Calculated properties

r2SCAN+rVV10 gives Nb2Se (P4/nmm) an absorption of a small sphere in water (400 to 700 nm) of 14 μm²/μm³ and an absorption of a small sphere in water (700 to 1350 nm) of 4.3 μm²/μm³.

r2SCAN predicts that RbNiVS3 (P21/m) has a resistivity times mean free path along worst axis of 301 ×10⁻¹⁶ Ω m² and a spin polarisation of current of 13 %.

r2SCAN gives Pd3Pt4Cu (C2/m, monoclinic) an elastic constant (C44) of 103 GPa, an elastic constant (C55) of 55.8 GPa, an elastic constant (C66) of 84.8 GPa, an elastic constant (C15) of -6.7 GPa, an elastic constant (C25) of -11.2 GPa and an elastic constant (C35) of 11.3 GPa.

r2SCAN+rVV10 predicts that Rb6AuI3Br2 (C2/m, monoclinic) has a mean on site force constant (Rb) of 27 N/m, a mean on site force constant (Au) of 21 N/m, a mean on site force constant (I) of 28 N/m and a mean on site force constant (Br) of 26 N/m.

r2SCAN gives Zr7Rh2Pt2 (Imm2, orthorhombic) a resistivity times mean free path along worst axis of 41.9 ×10⁻¹⁶ Ω m².

r2SCAN+D3 predicts that chalcanthite (CuSO4·5H2O) has a formation energy of -1.13 eV per atom. In experiments on it, the formation enthalpy is -2279.7 kJ/mol for CuSO4(H2O)5 (chalcanthite, 298 K).

r2SCAN+U gives sodium manganese dioxide (Pmmn, orthorhombic) a bulk modulus of 104 GPa.

r2SCAN+DMFT at 600 K with a fixed double counting gives Co4NiRh (P-6, hexagonal) (double counting: fixed, bands: r2scan, kelvin: 600) a magnetic ions' share of the states at the poorer edge of the gap by DMFT, taken as 0 if there is no gap or a wide band sets it of 0.00 %.

r2SCAN predicts that Y6AuIn5 (Cmmm, orthorhombic) has an elastic constant (C44) of 44.5 GPa, an elastic constant (C55) of 46.2 GPa and an elastic constant (C66) of 3.8 GPa.

HSE06 predicts that wakefieldite (yttrium orthovanadate) has an electronic permittivity of 3.77, a refractive index of 1.94, a birefringence of 0.177, a reflectance below the gap of 0.102 and an electronic polarisability of 9.14 Å³ per formula unit. In experiments on it, the refractive index is 2.1 (tetragonal, single crystal, average index) and the size of the birefringence is 0.2268 (single crystal, at 589 nm, positive uniaxial).

r2SCAN gives ordered ZrTe0.5Se0.5 (P4mm, tetragonal) a permittivity at 633 nm (ε1) of 4.7 and a permittivity at 633 nm (ε2) of 17.

r2SCAN+U predicts that the XPS Se 3d5/2 signal of manganese selenate (Cmcm, orthorhombic) has a binding energy from the valence band top of 58.98 eV.